Simulation summary

* HfMn2O9Pb3 (P-3m1): PBEsol volume of the unit cell 178.3 Å³, number of atoms in the cell 15
* As2NbSi2Ti (P4mm): MS1 volume of the unit cell 94.78 Å³, number of formula units Z 1
* Al6CuPt4Rh (I4/mmm): HISS volume of the unit cell 337.1 Å³, number of atoms in the cell 24, volume per atom 14.04 Å³
* GdAs (Fm-3m): PBEsol volume of the unit cell (Z = 4) 195.7 Å³
* GaN3Sc2 (P-3m1): MACE-MPA-0 (machine-learned potential) volume of the unit cell (6 atoms) 65.16 Å³
* Ca2H6Ni (Fm-3m): r2SCAN volume of the unit cell 343.1 Å³, number of formula units Z 4, volume per atom 9.530 Å³
* LaZn2P2 (P-3m1): r2SCAN volume of the unit cell (Z = 1) 100.3 Å³, volume per atom 20.07 Å³
* hcp Cu (P63/mmc): LDA volume of the unit cell (2 atoms) 21.67 Å³